DFT results

| compound | method | interfacial energy σ [J m⁻²] |
|---|---|---|
| PdSb on ZnO(0001) | r²SCAN | 1.16 |
| Pt5Ga3/4H-SiC(0001) stack | r²SCAN | 0.86 |